r2SCAN meta-GGA run on Ag2AlO4Sc in P2/m, 1/1 superlattice finished: E_form = -2.30 eV/atom
r2SCAN meta-GGA run on HLi2O9P3 in P1 finished: E_form = -2.26 eV/atom
r2SCAN meta-GGA run on BGaLi2S4 in I-4 finished: E_form = -1.04 eV/atom
r²SCAN+rVV10 run on C5H7CdCl2NO2 in P2_12_12_1 finished: E_form = -0.46 eV/atom